First-principles data

Compound & Symmetry & Theory & Result \\
\hline
SrCaCrF₇ & Pnma, #62 & r2SCAN+U & electrons per atom (filled shells, Cr 3d) 3.8; band centre from the valence band top (filled shells, Cr 3d) -2.01 eV; electrons per atom (filled shells, F 2p) 5.7; band centre from the valence band top (filled shells, F 2p) -3.41 eV \\
AlPO4·2H2O & P21/c & DFT-r2SCAN & electrons per atom (filled shells, Al 3p) 0.7; band centre from the valence band top (filled shells, Al 3p) -5.24 eV; electrons per atom (filled shells, H 1s) 0.4; band centre from the valence band top (filled shells, H 1s) -6.98 eV; electrons per atom (filled shells, P 3p) 1.1; band centre from the valence band top (filled shells, P 3p) -5.07 eV \\